Simulation summary

Task: estimate the HISS result for WSe3 (space group Im-3) ((001) plane strained biaxially by -2%).
Answer: cell volume per atom 21.5 Å^3/atom

Q: What does MACE-MPA-0 (machine-learned potential) give for AuNi2Zn (space group I-4m2)?
A: The G_Hill is 47.88 GPa, the Hill-averaged Young's modulus is 129.8 GPa, the C11 is 179.8 GPa, the C12 is 133.9 GPa, the C13 is 131.5 GPa and the C33 is 192.8 GPa.